Calculated properties

orthorhombic La2SbO2 [Cmce]
functional: r2SCAN
unit cell volume (Z = 8): 941.6 Å³